Computed values

We ran HSE06 on PbTlF3 (space group Pnma) (carriers: both) and found that its valence-band N_v*K* at the HSE06 level is 1.0, its assured valence-band Fermi surface complexity factor N_v*K* from HSE06 is 1.0, its minimum vertical separation between the two highest valence bands near the VBM (HSE06) is 0.72 eV and its larger of the conduction- and valence-band DOS effective masses from HSE06 is 1.14 m_e.